Gd₂Hg (space group #139) was studied in r2SCAN+rVV10, where its magnetic moment equals 16.1 μB per formula unit.
Within DFT-r2SCAN, NaCaPt₂Cd (space group #59) is found to have a magnetic moment of 0.00 μB per formula unit.
Within GAM, L10 PtFe (remark: not the ground state) is found to have a magnetic moment of 0.00 μB per formula unit.
Within r2SCAN+rVV10, V₂Co₃ (space group #139) (remark: another spin order may be lower) is found to have a magnetic moment of 2.14 μB per formula unit.